We ran r²SCAN+rVV10 on Cd2AlCl5 (No. 23) and found that its mass density is 2.88 g/cc, its E_hull (compound itself excluded from the hull) is 122 meV atom⁻¹ and its cohesive energy (E_coh) is 2.96 eV atom⁻¹.

We ran r²SCAN+rVV10 on TlLaCd2S4 (No. 166) and found that its mass density is 5.34 g/cc, its E_hull (compound itself excluded from the hull) is 47 meV atom⁻¹ and its cohesive energy (E_coh) is 3.91 eV atom⁻¹.

When Fe3MoO6 (No. 4) is calculated with r²SCAN+U, the mass density is 5.33 g/cc and the E_hull (compound itself excluded from the hull) is 67 meV atom⁻¹.

We ran PBE on LuTaCS (No. 160) and found that its mass density is 11.14 g/cc, its cohesive energy (E_coh) is 6.87 eV atom⁻¹ and its DOS at the Fermi level is 0.07 per eV per atom.

As measured, IrSbSe (P213) has a density of 11.04 g/cm³ (pyrite type, 298 K, ordered, X-ray density). When ullmannite-type IrSbSe (No. 198) is calculated with r²SCAN, the mass density is 10.80 g/cc, the E_hull (compound itself excluded from the hull) is -120 meV atom⁻¹ and the cohesive energy (E_coh) is 4.61 eV atom⁻¹.

When Li3Lu3C2Cl4 (No. 164) is calculated with r²SCAN, the mass density is 5.86 g/cc and the cohesive energy (E_coh) is 4.78 eV atom⁻¹.

When Ga3Si5P2 (R-3m) is calculated with r²SCAN, the mass density is 3.33 g/cc, the E_hull (compound itself excluded from the hull) is 31 meV atom⁻¹, the cohesive energy (E_coh) is 4.04 eV atom⁻¹ and the DOS at the Fermi level is 0.11 per eV per atom.

We ran r²SCAN+U on CsBaCrF6 (F-43m) and found that its mass density is 4.81 g/cc and its E_hull (compound itself excluded from the hull) is 45 meV atom⁻¹.

We ran rev-vdW-DF2 on LiBrO3·H2O (P1) and found that its mass density is 2.77 g/cc.

We ran r²SCAN on NaLaMgWO6 (No. 146) and found that its mass density is 6.47 g/cc, its E_hull (compound itself excluded from the hull) is 33 meV atom⁻¹ and its cohesive energy (E_coh) is 6.05 eV atom⁻¹.

When HgAl2O4 (No. 227) is calculated with r²SCAN, the mass density is 6.99 g/cc, the E_hull (compound itself excluded from the hull) is 102 meV atom⁻¹ and the cohesive energy (E_coh) is 5.09 eV atom⁻¹.

We ran r²SCAN on AgTaS2 (R3m) and found that its mass density is 8.08 g/cc, its E_hull (compound itself excluded from the hull) is 64 meV atom⁻¹, its cohesive energy (E_coh) is 5.03 eV atom⁻¹ and its DOS at the Fermi level is 0.09 per eV per atom.

When LiZnSi (No. 187) is calculated with r²SCAN, the mass density is 3.62 g/cc, the cohesive energy (E_coh) is 2.73 eV atom⁻¹ and the DOS at the Fermi level is 0.194 per eV per atom.

When Ge2Te3 (No. 1) is calculated with r²SCAN+rVV10, the mass density is 4.92 g/cc, the E_hull (compound itself excluded from the hull) is 19 meV atom⁻¹ and the cohesive energy (E_coh) is 3.16 eV atom⁻¹.

When PdPtI4 (No. 15) is calculated with optB86b-vdW, the mass density is 7.08 g/cc and the E_hull (compound itself excluded from the hull) is 37 meV atom⁻¹.

We ran r²SCAN on HfZrH (No. 67) and found that its mass density is 9.15 g/cc, its E_hull (compound itself excluded from the hull) is 46 meV atom⁻¹, its cohesive energy (E_coh) is 5.07 eV atom⁻¹ and its DOS at the Fermi level is 0.70 per eV per atom.